First-principles data

Compound & Space group & System & Functional & Result \\
\hline
Mo2N & I41/amd & +3.6% shear strain between [110] and [001] & DFT (LDA) & density of electronic states g(E) within roughly 0.2 eV on either side of the Fermi level 0.705 states/eV per atom \\
BaMgAgGa & R3m & at 3 GPa & PBEsol+D3(BJ)+SOC & density of electronic states g(E) within roughly 0.2 eV on either side of the Fermi level 0.627 states/eV per atom; mean Fermi velocity ⟨v$_F$⟩ 3.573 10⁵ m/s \\
tetragonal Ta$_2$W$_2$Mo & I4mm & - & AM05 & density of electronic states g(E) within roughly 0.2 eV on either side of the Fermi level 0.509 states/eV per atom \\
cubic CuAl$_7$ & Fm$\bar{3}$m & - & DFT (PBEsol) & density of electronic states g(E) within roughly 0.2 eV on either side of the Fermi level 0.313 states/eV per atom \\